DFT results

When Rh₅Ni (Cmmm) (lattice fixed to that of Rh₅Pt) is calculated with PBEsol+DMFT, the electronic heat capacity coefficient γ is 42.012 mJ/(mol K²). We ran PBEsol+DMFT on Co₃CuIn₄ (P3m1) and found that its electronic heat capacity coefficient γ is 164.48 mJ/(mol K²).